Simulation summary

According to r2SCAN, Sc2Zn3Zr (P4/mmm) has a plasma energy ħω_p of 3.38 eV, a r.m.s. Fermi speed of 3.57 ×10⁵ m/s, an interconnect figure of merit ρλ of 16.6 ×10⁻¹⁶ Ω m², an ωp,min of 2.89 eV, a maximum Drude plasma frequency of 3.60 eV and a best-axis ρλ of 14.9 ×10⁻¹⁶ Ω m².

At the r2SCAN level, Ga2MgN4Si (I-42m) (remark: signs depend on the cell's orientation) shows a SHG tensor component d14 of -3.39 pm/V.